Computed values

Cu3Ni4ZrO12 (Im-3)
functional: r²SCAN+U
wavelength at the reflectance minimum: 580 nm
dip reflectivity R_dip: 18 %

orthorhombic ScNiRhPt (Pmmm, No. 47)
functional: r²SCAN
wavelength at the reflectance minimum: 620 nm
dip reflectivity R_dip: 53 %